C11H15NO5 (P-1) was studied in r²SCAN+rVV10, where its unit-cell volume (64 atoms) equals 551.0 Å³.

Within PET-OMat-S (machine-learned potential), NiFe (Pm-3m) is found to have a unit-cell volume of 22.89 Å³ and a number of formula units Z of 1.

Ag5Si (Amm2) was studied in MS-B86bl, where its unit-cell volume (Z = 2) equals 199.3 Å³.

Within PET-OMAD-S (machine-learned potential), ordered Hf0.5Zr0.5Ge (Pm) is found to have a unit-cell volume (4 atoms) of 72.44 Å³.

AgTl2GaF6 (P-3m1) was studied in DFT-r2SCAN, where its unit-cell volume (Z = 1) equals 183.4 Å³.

FeCo3Rh4Si4 (Pm) was studied in DFT-PBEsol, where its unit-cell volume equals 140.8 Å³ and its number of atoms in the cell equals 12.

Within r²SCAN+rVV10, MgBr2·4H2O (P2_1/c) is found to have a unit-cell volume of 345.0 Å³ and a number of formula units Z of 2.

Within r²SCAN+rVV10, 1T-TiTe2 (P-3m1) is found to have a unit-cell volume (3 atoms) of 82.38 Å³.

Within DFT-r2SCAN, HfCuSi (P63/mmc) is found to have a unit-cell volume of 91.48 Å³ and a number of atoms in the cell of 6.

HfPtS4 (P-3m1) was studied in rVV10, where its unit-cell volume equals 126.5 Å³, its number of atoms in the cell equals 6 and its volume per atom equals 21.08 Å³.

Within DFT-HSE06, CaSiO3 (Imma) is found to have a unit-cell volume of 181.6 Å³, a number of formula units Z of 4 and a volume per atom of 9.078 Å³.

WTaPd4 (P4/mmm) was studied in DFT-r2SCAN, where its unit-cell volume (Z = 1) equals 92.59 Å³ and its volume per atom equals 15.43 Å³.

Al3As2Sb (P3m1) was studied in DFT-PBEsol, where its unit-cell volume (Z = 1) equals 149.2 Å³ and its volume per atom equals 24.87 Å³.

Hf5Nb3C8 (P4mm) was studied in DFT-PBEsol, where its unit-cell volume (Z = 1) equals 188.3 Å³.

CuSiON (Cmce) was studied in DFT-HSE06, where its unit-cell volume (Z = 8) equals 388.2 Å³.

Ga2AlSb3 (P3m1) was studied in DFT-r2SCAN, where its unit-cell volume (6 atoms) equals 174.7 Å³.